Calculated properties

| Formula | Space group | Case | Functional | Result |
|---|---|---|---|---|
| NiCuAl2 | Imm2 | - | DFT-r2SCAN | density of electronic states g(E) within roughly 0.2 eV on either side of the Fermi level 0.388 states/eV per atom; Fermi velocity averaged over the Fermi surface 6.545 10⁵ m/s |
| Hf5Al2 intermetallic | C2/m, #12 | at p = 6 GPa | DFT-HSE06 | density of electronic states g(E) within roughly 0.2 eV on either side of the Fermi level 0.649 states/eV per atom |
| MgLaNi2P2 | P-3m1 | -1.5% biaxial strain in the (11-20) plane | DFT (LDA) | density of electronic states g(E) within roughly 0.2 eV on either side of the Fermi level 0.445 states/eV per atom; E_strain 5.377 meV/atom; avg. in-plane stress (+ = tension) -3.902 GPa |
| NbW4Mo5 intermetallic | P4/mmm, #123 | uniaxially strained by -2% along [001] | DFT-PBEsol | density of electronic states g(E) within roughly 0.2 eV on either side of the Fermi level 0.570 states/eV per atom; E_strain 9.295 meV/atom; uniaxial stress (+ tensile, − compressive) -9.305 GPa |
| Zr2RhNiCu2Al2 | P-4m2 | - | r2SCAN+rVV10 | density of electronic states g(E) within roughly 0.2 eV on either side of the Fermi level 0.586 states/eV per atom |
| CaYNi2 intermetallic | P4/mmm, #123 | lattice fixed to that of CaYPt2 | DFT-PBEsol | density of electronic states g(E) within roughly 0.2 eV on either side of the Fermi level 0.602 states/eV per atom; Fermi velocity averaged over the Fermi surface 4.390 10⁵ m/s |
| CaRhSiN | P4/nmm | (100) surface, 5.8 Å film | DFT-PBEsol | density of electronic states g(E) within roughly 0.2 eV on either side of the Fermi level 0.317 states/eV per atom |
| InGa intermetallic | Cmcm, #63 | lattice fixed to that of InAl | DFT-r2SCAN | density of electronic states g(E) within roughly 0.2 eV on either side of the Fermi level 0.372 states/eV per atom; Fermi velocity averaged over the Fermi surface 12.12 10⁵ m/s |